Computed values

compound & space group & method & result \\
\hline
Ir-Rh-Co compound Ir$_{5}$Rh$_{4}$Co & P4/mmm & PET-OMat-S (machine-learned potential) & volume of the unit cell 139.4 Å³; number of atoms in the cell 10 \\
La2FeAgC & P4/mmm & DFT (r2SCAN) & unit cell volume (5 atoms) 109.5 Å³ \\
PbTiSe$_{3}$ (lead titanium selenide) & P4mm & LAK & unit cell volume (Z = 1) 151.5 Å³ \\
AgHg$_{2}$F$_{3}$ (silver mercury fluoride) & C2/m & r²SCAN+D4 & unit cell volume (24 atoms) 402.7 Å³; volume per atom 16.78 Å³ \\
GeSi$_{3}$ & Pna2$_{1}$ & DFT (r2SCAN) & cell volume 331.5 Å³; number of formula units Z 4 \\
Ca2Cu2HfS5 & C2/m & DFT (r2SCAN) & volume of the unit cell 386.0 Å³; number of atoms in the cell 20; volume per atom 19.30 Å³ \\
Sc$_{2}$N (scandium nitride) & P6$_{3}$mc & hybrid DFT (HSE06) & volume of the conventional unit cell 95.71 Å³; number of formula units Z 2; volume per atom 15.95 Å³ \\
NbPdSi (niobium palladium silicide) & Pnma & DFT (PBEsol) & unit cell volume (Z = 4) 177.8 Å³ \\
CdSnZn$_{2}$Te$_{4}$ (cadmium tin zinc telluride) & C2/m & DFT (PBEsol) & unit cell volume 408.3 Å³; number of atoms in the cell 16; volume per atom 25.52 Å³ \\
Pt3TeO8 & P63mc & DFT (r2SCAN) & cell volume V 306.2 Å³; number of formula units Z 2 \\
Pt$_{4}$SeS$_{3}$O$_{16}$ & Imm2 & r²SCAN+D3(BJ) & cell volume V 554.1 Å³; number of atoms in the cell 48; volume per atom 11.54 Å³ \\
SnCuCs$_{2}$TeSe$_{3}$ & Cm & DFT (PBEsol) & unit cell volume (Z = 2) 514.8 Å³; volume per atom 32.17 Å³ \\